HoRu4B4 (I41/acd) by r2SCAN => shortest B–B bond length 1.79 Å, distance between the nearest ruthenium and boron atoms 2.12 Å, distance between the nearest holmium and ruthenium atoms 2.90 Å
Mn2Fe (Cmcm) by r2SCAN => shortest Fe–Fe bond length 2.43 Å, shortest Mn–Mn bond length 2.53 Å
W3FeB3 (Cmcm) by r2SCAN => shortest B–B bond length 1.87 Å, distance between the nearest iron and boron atoms 2.09 Å, distance between the nearest tungsten and boron atoms 2.31 Å
MgZrTi2N (P4/mmm) by r2SCAN => distance between the nearest titanium and nitrogen atoms 2.09 Å, distance between the nearest zirconium and nitrogen atoms 2.27 Å, distance between the nearest magnesium and zirconium atoms 2.96 Å
Ag2Zn5 (C2/m) by r2SCAN => distance between the nearest silver and zinc atoms 2.71 Å, shortest Zn–Zn bond length 2.72 Å
La2Pd3Ga4Sn (P-4m2) by r2SCAN => distance between the nearest palladium and gallium atoms 2.46 Å, distance between the nearest gallium and tin atoms 2.71 Å, distance between the nearest lanthanum and gallium atoms 3.31 Å
Sr3Ti2TaO9 (P-3m1) by r2SCAN+U => distance between the nearest titanium and oxygen atoms 1.95 Å, distance between the nearest tantalum and oxygen atoms 1.98 Å, distance between the nearest strontium and oxygen atoms 2.77 Å
Mn8O10Cl3 (P1) by r2SCAN+U => distance between the nearest manganese and oxygen atoms 1.83 Å, distance between the nearest manganese and chlorine atoms 2.56 Å